Calculated properties

Task: estimate the r2SCAN+rVV10 result for tetragonal CsTlI2 [P4/mmm].
Answer: cell volume 165.5 Å³ and number of formula units Z 1

Q: What does r²SCAN give for tetragonal Rh3Cu2In [P4/mmm]?
A: The cell volume is 83.93 Å³, the number of formula units Z is 1 and the volume per atom is 13.99 Å³.

Task: estimate the rev-vdW-DF2 result for AlInB8P6Sb4 [Pm].
Answer: cell volume (20 atoms) 329.2 Å³ and volume per atom 16.46 Å³

Q: What does PET-MAD-S 1.6 (machine-learned potential) give for Cu2GaBSeS3 [Cc]?
A: The cell volume (Z = 4) is 546.6 Å³ and the volume per atom is 17.08 Å³.

Task: estimate the r2SCAN+rVV10 result for cubic Rb2NaTlF6 [Fm-3m].
Answer: cell volume 665.2 Å³ and number of atoms in the cell 40

Q: What does GGA-PBEsol give for Cr2GaC MAX phase [P63/mmc]?
A: The cell volume is 86.41 Å³ and the number of formula units Z is 2.

Q: What does vdW-DF3-opt2 give for trigonal CsRbF [P-3m1]?
A: The cell volume is 252.9 Å³ and the number of formula units Z is 2.

Q: What does HISS give for tetragonal WRu3Al2 [P4/mmm]?
A: The cell volume is 81.37 Å³ and the number of formula units Z is 1.

Q: What does GGA-PBE give for orthorhombic CaCl2 [Pnnm]?
A: The cell volume is 174.8 Å³, the number of formula units Z is 2 and the volume per atom is 29.14 Å³.

Q: What does GGA-PBEsol give for α-LaC2?
A: The cell volume (6 atoms) is 98.81 Å³ and the volume per atom is 16.47 Å³.

Task: estimate the GGA-PBEsol result for trigonal ZrSiC2 [P3m1].
Answer: cell volume (16 atoms) 210.7 Å³

Q: What does r²SCAN give for trigonal Li2GeAs [P-3m1]?
A: The cell volume (8 atoms) is 148.2 Å³.

Task: estimate the PET-OMat-S (machine-learned potential) result for tetragonal PbGe4SiN8 [I-4].
Answer: cell volume (28 atoms) 344.0 Å³

Task: estimate the r²SCAN result for hexagonal Cs2Se [P63/mmc].
Answer: cell volume 251.9 Å³ and number of formula units Z 2

Task: estimate the r²SCAN result for trigonal RbNaZnF6 [P312].
Answer: cell volume (9 atoms) 157.1 Å³

Task: estimate the r²SCAN result for hexagonal V2AsSe [P-6m2].
Answer: cell volume 70.24 Å³ and number of atoms in the cell 4

Q: What does MACE-MPA-0 (machine-learned potential) give for cubic NiSi [F-43m]?
A: The cell volume (Z = 4) is 137.0 Å³.

Q: What does DFT-LDA give for Mo3WSe8 [Pmm2]?
A: The cell volume (12 atoms) is 234.4 Å³.

Q: What does r²SCAN give for orthorhombic NbNiPd2 [Pmmn]?
A: The cell volume is 114.3 Å³ and the number of formula units Z is 2.

Task: estimate the PET-OMAD-S (machine-learned potential) result for tetragonal Ti6Zn2AlIn3 [I4mm].
Answer: cell volume (24 atoms) 402.5 Å³

Q: What does r²SCAN give for monoclinic BaCo2NbN3 [Cc]?
A: The cell volume is 409.9 Å³ and the number of atoms in the cell is 28.

Task: estimate the r2SCAN+rVV10 result for CrCl2 [C2/m].
Answer: cell volume 134.9 Å³ and number of atoms in the cell 6

Task: estimate the r²SCAN result for orthorhombic Ca3Pd13Sb2 [Cmmm].
Answer: cell volume (Z = 2) 670.3 Å³ and volume per atom 18.62 Å³

Task: estimate the r²SCAN result for CaMo6S8 [R-3].
Answer: cell volume (hexagonal axes) 841.1 Å³ and number of atoms in the cell 45